DFT results

Crystal & Symmetry & Theory & Remark & Result \\
\hline
tetragonal Y$_2$CoGa$_8$ & P4/mmm, tetragonal & DFT (LDA) & - & unit cell volume 184.7 Å³; number of atoms in the cell 11 \\
cubic TiV & Pm-3m, cubic & MS2 & doubtful & unit cell volume 30.14 Å³; number of formula units Z 1 \\
monoclinic Li$_2$UTiS$_4$ & P2/m, monoclinic & DFT (r2SCAN) & - & cell volume V (8 atoms) 150.7 Å³ \\
La2GeI2 & P-3m1 & r2SCAN+rVV10 & - & cell volume 188.5 Å³; number of formula units Z 1; volume per atom 37.70 Å³ \\
KNa5O3 & P21/m & DFT (PBE) & - & unit cell volume 297.5 Å³; number of atoms in the cell 18 \\
CaMn3Si4O12 & Im-3 & r2SCAN+U & - & cell volume (Z = 2) 351.2 Å³; volume per atom 8.780 Å³ \\
tetragonal LiTi$_2$Ir$_3$ & P4/mmm, tetragonal & HISS & - & unit cell volume 82.01 Å³; number of formula units Z 1; volume per atom 13.67 Å³ \\
cubic Hg$_{12}$Ga & Im-3, cubic & DFT (r2SCAN) & - & unit-cell volume (26 atoms) 674.4 Å³ \\
KNa2CeI6 & R3 & r2SCAN+U & - & unit cell volume (hexagonal axes) 1299 Å³; number of formula units Z 3 \\
cubic sulfur & Pm-3m, cubic & PET-OMAD-S (machine-learned potential) & - & volume of the unit cell 16.24 Å³; number of atoms in the cell 1 \\
triclinic Li$_5$BiO$_4$ & P-1, triclinic & DFT (r2SCAN) & - & unit cell volume (20 atoms) 217.2 Å³; volume per atom 10.86 Å³ \\
tetragonal CsRb$_2$KH$_4$ & P4/mmm, tetragonal & DFT (r2SCAN) & - & conventional cell volume 221.9 Å³; number of formula units Z 1; volume per atom 27.74 Å³ \\
Zr3Ni4As4 & Immm & DFT (r2SCAN) & - & cell volume V (Z = 2) 333.3 Å³ \\
rhombohedral germanium monosulfide & R3m, rhombohedral & DFT (LDA) & - & volume of the conventional unit cell (hexagonal axes, Z = 3) 112.3 Å³ \\
hexagonal CoNiCu$_2$ & P-6m2, hexagonal & DFT (r2SCAN) & - & unit cell volume 44.28 Å³; number of formula units Z 1 \\
tetragonal Sr$_4$As$_2$O & I4/mmm, tetragonal & hybrid DFT (HSE06) & - & volume of the unit cell (14 atoms) 383.9 Å³; volume per atom 27.42 Å³ \\
Ca2RhF8 & C2/m & r2SCAN+D3(BJ) & - & unit-cell volume 291.9 Å³; number of formula units Z 2 \\
hexagonal RbLiWO$_4$ & P6$_3$, hexagonal & DFT (r2SCAN) & - & cell volume V 254.2 Å³; number of atoms in the cell 14 \\
r-TiAl$_2$ & - & DFT (r2SCAN) & - & unit cell volume 376.3 Å³; number of atoms in the cell 24; volume per atom 15.68 Å³ \\
tetragonal PbSnO$_2$ & P4mm, tetragonal & rev-vdW-DF2 & - & unit cell volume 75.89 Å³; number of atoms in the cell 4 \\
orthorhombic LaNi$_3$Zn$_2$ & Cmmm, orthorhombic & DFT (PBEsol) & - & unit cell volume 178.9 Å³; number of atoms in the cell 12 \\
monoclinic CsCoO$_2$ & C2/c, monoclinic & r2SCAN+U+rVV10 & - & conventional cell volume 314.7 Å³; number of formula units Z 4 \\
orthorhombic Tb$_2$ZnS$_4$ & Pnma, orthorhombic & DFT (r2SCAN) & - & volume of the conventional unit cell (Z = 4) 678.7 Å³ \\
rhombohedral Sc$_3$AlN$_4$ & R-3m, rhombohedral & DFT (PBEsol) & - & cell volume (hexagonal axes) 250.5 Å³; number of formula units Z 3; volume per atom 10.44 Å³ \\
orthorhombic Zr$_2$NbB$_4$ & Immm, orthorhombic & DFT (LDA) & - & volume of the conventional unit cell (14 atoms) 154.5 Å³ \\
monoclinic Ni$_3$Pd$_3$Sn$_2$ & Pm, monoclinic & DFT (r2SCAN) & - & unit cell volume 114.9 Å³; number of formula units Z 1; volume per atom 14.36 Å³ \\
Be3N2 & Pnma & DFT (r2SCAN) & - & unit cell volume 144.0 Å³; number of atoms in the cell 20 \\
monoclinic Cu$_2$ZnIn$_2$S$_5$ & Cm, monoclinic & DFT (r2SCAN) & - & unit-cell volume 417.8 Å³; number of formula units Z 2 \\
orthorhombic Mn$_2$Fe$_4$Ni & Imm2, orthorhombic & MEAM (force field) & - & cell volume 166.1 Å³; number of formula units Z 2 \\
RbClF & I4/mmm & HSE03 & - & unit cell volume (Z = 4) 308.6 Å³ \\
Fe2MnGeN & I4/mcm & DFT (PBEsol) & - & cell volume V (Z = 4) 201.8 Å³ \\
orthorhombic potassium cyanide & Pmmn, orthorhombic & hybrid DFT (HSE06) & - & cell volume (6 atoms) 138.8 Å³; volume per atom 23.14 Å³ \\